Computed values

| formula | symmetry | case | theory | remark | result | measured |
|---|---|---|---|---|---|---|
| MnScO3 | #14 | - | r2SCAN meta-GGA | - | Λ50 at room temperature (phonon BTE, r2SCAN) 4.6 nm; fractional four-phonon contribution to the inverse lifetime of heat-carrying phonons at room temperature from Boltzmann transport theory at the r2SCAN level 17.4 % | - |
| FeRh2Pt8 | #12 | - | r2SCAN meta-GGA | - | N(EF) with SOC 1.06 per eV per atom; cohesion energy calculated with SO coupling 5.23 eV/atom | - |
| Zr2RhPd5 | #55 | - | r2SCAN meta-GGA | - | plasma frequency 3.60 eV; RMS Fermi velocity 4.47 ×10⁵ m/s; ρ0λ product 20.8 ×10⁻¹⁶ Ω m²; lowest Drude plasma frequency 3.45 eV; max. plasma freq. 3.82 eV; best-axis ρλ 18.8 ×10⁻¹⁶ Ω m² | - |
| NbWS2Te2 | #156 | - | HSE06 hybrid DFT | - | electronic DOS in a window of about ±0.2 eV centered on the Fermi energy 0.489 states/eV per atom | - |
| TaWMo4 | #65 | - | DFT (PBEsol) | - | volume per atom 16 Å³/atom | - |
| HfVAu4 | #123 | - | r2SCAN meta-GGA | - | density of states at the Fermi level 0.37 per eV per atom | - |
| LaRhGa4Ge2 | #123 | - | r2SCAN meta-GGA | - | volume per atom 19 Å³/atom | - |
| Y2Al | #139 | - | r2SCAN meta-GGA | - | occupation n_4d per Y atom 2.1; occupied Y 4d band centre relative to EF -1.24 eV; occupation n_3p per Al atom 2.3; occupied Al 3p band centre relative to EF -1.87 eV | - |
| TlLuTe2 | #166 | - | r²SCAN+SOC | The undoped crystal's own electrons and holes change the coefficient by 10 μV/K or more up to 10¹⁸ per cm³ at 900 K, and the second set's often at heavier doping and lower temperature too. Those values hang on the gap, and on giving electrons and holes the same relaxation time. r2SCAN usually makes a gap too narrow. HSE06 gives these bands a gap of 0.79 eV | Seebeck coefficient Sa of the undoped material at 900 K -17 μV K⁻¹; Sc (undoped, 600 K) 468 μV K⁻¹; Sc (undoped, 900 K) 319 μV K⁻¹ | - |
| cubic tin monophosphide | - | - | r2SCAN meta-GGA | - | Sn 5s contribution to N(EF) in states per eV per Sn atom 0.14; Sn 5p contribution to N(EF) in states per eV per Sn atom 0.18; P 3p contribution to N(EF) in states per eV per P atom 0.24 | - |
| Ba2GaSnP | #11 | absolute temperature 600 K | r²SCAN+rVV10 | - | intragranular κ_lat along the a axis (grain size 100 nm) 0.53 W/mK; lattice thermal conductivity κL of an individual 100 nm crystallite along the b axis 1.5 W/mK; c-axis lattice thermal conductivity of a single 100 nm grain 0.62 W/mK | - |
| Sr3Mg9Zn2 | #71 | - | r2SCAN meta-GGA | - | Sr 4d contribution to N(EF) in states per eV per Sr atom 1.05; Zn 3d contribution to N(EF) in states per eV per Zn atom 0.004 | - |
| KPN2 | #122 | - | AFQMC on cohesion (against r²SCAN) | - | ΔE_coh (AFQMC − DFT) 0.02 eV/atom | - |
| Ba5Sb2OSe | #123 | - | MACE-MPA-0 (machine-learned potential) | - | VRH shear modulus G 18.69 GPa; Hill Young's modulus EH 47.01 GPa; elastic tensor component C11 61.55 GPa; elastic tensor component C12 16.83 GPa; elastic tensor component C13 17.48 GPa; elastic tensor component C33 63.94 GPa | - |
| Dy3AlC | Pm-3m | - | r2SCAN meta-GGA | - | plasma frequency 0.72 eV; RMS Fermi velocity 2.03 ×10⁵ m/s; ρ0λ product 218 ×10⁻¹⁶ Ω m² | - |
| Sr2YFe2AlO7 | #46 | - | r²SCAN+U shifted to the HSE06 gap | - | long-wavelength refractive index 1.96; ε∞ 3.83; index of refraction at 589 nm 2.02; long-wavelength birefringence 0.022; optical anisotropy Δn (589 nm) 0.041; photon energy at which the direct absorption coefficient reaches 1 μm⁻¹ 2.71 eV | - |
| tungstic oxide | #113 | O vacancy (V_O), at (0.24, 0.74, 0.51), Wyckoff 4e, for the growth condition that minimizes the defect's E_f | r²SCAN with HSE06 band edges | further charges may be stable; The perfect crystal gains by a distortion that a defect or a carrier set off in another calculation, so it is probably unstable at 0 K, and these numbers are for the undistorted form | ΔEf(q = +2) with the Fermi energy at the VBM -3.44 eV | - |
| Ba2LaAgF8 | I4/mmm | - | DFT (PBEsol) | - | me* 0.66 mₑ | - |
| Zr4CuAu | #123 | - | r2SCAN meta-GGA | - | imaginary part of the interband dielectric function at 0.5 eV 66; imaginary part of the interband dielectric function at 0.75 eV 57; imaginary part of the interband dielectric function at 1 eV 33; imaginary part of the interband dielectric function at 1.25 eV 30; imaginary part of the interband dielectric function at 1.5 eV 31; imaginary part of the interband dielectric function at 2 eV 23 | - |
| alabandite (manganese monosulfide) | - | - | r2SCAN meta-GGA | - | elastic modulus c11 150 GPa; elastic modulus c12 50.8 GPa; elastic modulus c44 46.4 GPa | C11 143 GPa (NaCl structure), C12 74 GPa (NaCl structure), C44 52 GPa (NaCl structure) |
| NbCoCuGa | F-43m | - | r2SCAN meta-GGA | - | density of states effective mass for electrons 2.1 mₑ; electron effective density of states (Nc) at room temperature 7.7e+19 cm^-3; energy offset of the next same-spin conduction band 0.61 eV; hole effective mass mh* 2.0 mₑ; valence band DOS mass 5.0 mₑ; Nv at room temperature 2.8e+20 cm^-3 | - |
| La2H4S | #166 | absolute temperature 300 K | r2SCAN meta-GGA | - | phonon frequency below which 50% of the heat is carried 85 cm^-1; phonon frequency below which 90% of the heat is carried 153 cm^-1 | - |
| LiCuP3O9 | P212121 | - | HSE06 hybrid DFT | - | magnitude of the largest Cu magnetic moment within atomic spheres 0.81 μB | - |
| SnSi2 | #74 | -0.75% equibiaxial strain in (001) | MS-B86bl | - | electronic DOS in a window of about ±0.2 eV centered on the Fermi energy 0.105 states/eV per atom | - |
| Tl3La(BO3)4 | R32 | - | r2SCAN meta-GGA | - | occupation n_6s per Tl atom 0.7; VBM-referenced center of mass of the occupied Tl 6s partial DOS -6.06 eV; occupation n_6p per Tl atom 0.7; VBM-referenced center of mass of the occupied Tl 6p partial DOS -3.94 eV; occupation n_5d per La atom 1.0; VBM-referenced center of mass of the occupied La 5d partial DOS -3.22 eV | - |
| Ni12ZnAs3 | #123 | - | r2SCAN meta-GGA | - | E_f -0.1 eV/atom | - |
| K2Pu2TiS6 | #12 | - | r²SCAN+rVV10 | - | magnetic moment at the Pu site 4.64 μB; magnetic moment at the Ti site 0.22 μB | - |
| Ca5Si7 | #63 | - | r²SCAN, for the best-conducting or the mean polarisation | above a zero of ε1 at 1.84 eV that is too damped to count | lowest plasmon energy for the electric field along the most conductive direction or averaged over directions 13.97 eV | - |
| scandium sesquitelluride | #70 | holes | HSE06+SOC | - | Seebeck coefficient (1e+18 cm⁻³ doping, 600 K) 71 μV K⁻¹; Seebeck coefficient (1e+19 cm⁻³ doping, 600 K) 224 μV K⁻¹; Seebeck coefficient (1e+20 cm⁻³ doping, 600 K) 102 μV K⁻¹ | - |
| Sc6ZnBi2 | #189 | - | r2SCAN meta-GGA | - | saturation magnetization 0.33 T; spin polarization at the Fermi level 54 % | - |
| Hf3TaO | #221 | - | r2SCAN meta-GGA | - | bulk modulus B 169 GPa | - |